Computed values

| Compound | Space group | Method | Result |
|---|---|---|---|
| MgZn6Se7 | R3m | PET-MAD-S 1.6+D3(BJ) (machine-learned potential) | unit cell volume (hexagonal axes, 42 atoms) 957.8 Å³ |
| HfAu | P4/nmm | DFT-r2SCAN | unit cell volume 77.12 Å³; number of atoms in the cell 4 |
| Li6NICl2 | C2/m | DFT-r2SCAN | unit cell volume 370.4 Å³; number of atoms in the cell 20; volume per atom 18.52 Å³ |
| Zr6CN5 | C2/m | DFT-r2SCAN | unit cell volume (Z = 2) 293.8 Å³ |
| Ag2MgSiSe4 | I-4 | MACE-MPA-0 (machine-learned potential) | unit cell volume 413.9 Å³; number of formula units Z 2 |
| Ag2Mg3Ba3 | Pnma | DFT-r2SCAN | unit cell volume (Z = 4) 1091 Å³ |
| NaKO | F-43m | DFT-r2SCAN | unit cell volume (Z = 4) 217.1 Å³ |
| In6ZnSiN8 | Pm | GFN1-xTB (tight binding) | unit cell volume (Z = 1) 262.6 Å³ |
| Mg2SnSiN4 | I-42m | DFT (LDA) | unit cell volume 189.3 Å³; number of formula units Z 2 |
| B2AlP3 | P3m1 | DFT-PBEsol | unit cell volume (Z = 2) 169.8 Å³; volume per atom 14.15 Å³ |
| Zn3Pd2Ce | P6/mmm | DFT-r2SCAN | unit cell volume 106.3 Å³; number of atoms in the cell 6 |
| BaS·8H2O | Amm2 | r2SCAN+rVV10 | unit cell volume (52 atoms) 418.6 Å³ |